crystal  space group  theory  remark  result
ZnTaNbN4  Imma, no. 74  mBEEF  -  unit cell volume (28 atoms) 332.5 Å³
Co3Si  Pm-3m, no. 221  HISS  -  unit cell volume (Z = 1) 46.27 Å³
Mn2Fe4PtNi5  Pmm2  DFT (PBEsol)  -  unit cell volume (Z = 1) 135.3 Å³
ReO3-type tungstia  -  r2SCAN meta-GGA  -  unit cell volume (Z = 1) 54.72 Å³
ThSbN  P4/nmm, no. 129  r²SCAN+rVV10  -  unit cell volume (6 atoms) 140.2 Å³
Ga2Si2S5O  Cm  SevenNet-l3i5 (machine-learned potential)  -  unit cell volume 375.4 Å³; number of formula units Z 2
SnGeSSe  Cm  r2SCAN meta-GGA  -  unit cell volume 198.4 Å³; number of formula units Z 2; volume per atom 24.80 Å³
SrCaO2  R-3m, no. 166  rigid-ion Morse (force field)  -  unit cell volume (hexagonal axes) 182.4 Å³; number of atoms in the cell 12
C3H6S  P21/c, no. 14  rVV10  -  unit cell volume 393.9 Å³; number of atoms in the cell 40
Au3AgIn2  P3m1, no. 156  PET-OMat-S (machine-learned potential)  -  unit cell volume (Z = 1) 121.7 Å³; volume per atom 20.28 Å³
TaMn5Al4  P4/mmm, no. 123  r2SCAN meta-GGA  doubtful  unit cell volume (10 atoms) 143.8 Å³
ZnGaAlSe3Te  P1  DFT (PBEsol)  -  unit cell volume 176.2 Å³; number of formula units Z 1; volume per atom 25.17 Å³